SnThK2S4 (P2/m); r²SCAN+rVV10; conduction-band effective mass: 0.97 m0
PtSrH3 (C2/c); DFT-r2SCAN; conduction-band effective mass: 0.43 m0
BaSr3Ca2S6 (Cm); DFT-PBEsol (remark: doubtful); conduction-band effective mass: 0.41 m0
C11H15ClN2O2 (P2_1/m); r²SCAN+rVV10; conduction-band effective mass: 7.10 m0